Measurements on FeCuO2 (R-3m) find a formation enthalpy of -127.3 kcal/mol (single crystal, 298 K). At the LAK level, delafossite FeCuO2 shows an energy of formation of -1.39 eV per atom.
At the r²SCAN level, Au2Pd7Ta3 (space group I4/mmm) shows an electrons per atom (filled shells, Ta 5d) of 3.8, a band centre from the Fermi level (filled shells, Ta 5d) of -3.26 eV, an electrons per atom (filled shells, Pd 4d) of 9.2, a band centre from the Fermi level (filled shells, Pd 4d) of -3.73 eV, an electrons per atom (filled shells, Au 5d) of 9.5 and a band centre from the Fermi level (filled shells, Au 5d) of -5.66 eV.
At the rev-vdW-DF2 level, Pd3TeSSe4 (space group P3m1) (+1% biaxial strain in the (0001) plane) shows a volume of 20.3 Å³ per atom.
According to r2SCAN+rVV10, C10H4N2S6 (space group P-1) has an electron density of states mass of 11 m_e, an effective density of conduction states at 300 K of 8.8e+20 per cm³, a distance to the next conduction band of 0.17 eV, a hole mass of 3.5 m_e, a hole density of states mass of 4.2 m_e and an effective density of valence states at 300 K of 2.2e+20 per cm³.
At the r²SCAN level, Zn7Zr2 (space group R-3m) shows a states at the Fermi level of 0.49 per eV per atom.
At the r²SCAN level, In5CoCe (space group P4/mmm) shows a width of hyperbolic range of 0.00 eV and a mean interband ε2 from 800 to 2500 nm of 42.
At the r2SCAN with HSE06 band edges level, interstitial N in CdGeN2 (space group Pna21) (remark: further charges may be stable) shows a zero phonon line (electron capture at charge +2) of 1.20 eV, a relaxation energy (electron capture at charge +2) of 0.69 eV and a mean phonon energy (electron capture at charge +2) of 145 meV.
According to r²SCAN, Sn2CuSc6 (space group P-62m) has a wavelength (dip in reflectance) of 400 nm and a reflectance (dip in reflectance) of 37 %.
According to r²SCAN, Al7Ni2Sr3 (space group R-3m) (remark: metallic, and in good metals electrons carry most of the heat) has a bulk over shear modulus of 1.50, a longitudinal sound speed of 5.60 km/s, a transverse sound speed of 3.33 km/s, a mean sound speed of 3.68 km/s, a Debye temperature of 402 K and a minimum lattice thermal conductivity of 0.92 W/(m K).
According to HSE06, NiN2S2 (space group C2/m) has a calculated band gap of 1.10 eV.
At the r²SCAN level, benavidesite (MnPb4Sb6S14) shows an elastic constant (C11) of 42.9 GPa, an elastic constant (C12) of 16.8 GPa, an elastic constant (C13) of 25.6 GPa, an elastic constant (C22) of 45.5 GPa, an elastic constant (C23) of 19.6 GPa and an elastic constant (C33) of 46.4 GPa.
At the BEEF-vdW level, AuNaSe (space group Cmcm) shows a mean electron mass of 0.52 electron masses.
According to r2SCAN with HSE06 band edges, the V_Se defect in Al4C2SeS (space group I-4) (remark: further charges may be stable) has a unpaired electrons (charge +2) of 0.00, a unpaired electrons (charge +1) of 1 and a unpaired electrons (charge 0) of 0.00.
At the r²SCAN level, InRu5Ta4 (space group P4/mmm) shows an electrons per atom (filled shells, In 5p) of 2.2 and a band centre from the Fermi level (filled shells, In 5p) of -4.35 eV.
At the r2SCAN+rVV10 shifted to the HSE06 gap level, Ca4SbBr5 (space group C2/m) shows a refractive index at long wavelengths of 2.03, an electronic permittivity of 4.14, a refractive index at 589 nm of 2.26, a birefringence at long wavelengths of 0.066, a birefringence at 589 nm of 0.403 and an onset of direct absorption at 1 per μm of 2.06 eV.
At the HSE06 + SOC level, negative charge carriers (e⁻) in ordered Hg0.5Zn0.5Te (space group Pmn21) shows a Seebeck coefficient at 600 K (doping 1e+18 per cm³) of -244 μV/K and a Seebeck coefficient at 600 K (doping 1e+19 per cm³) of -96 μV/K.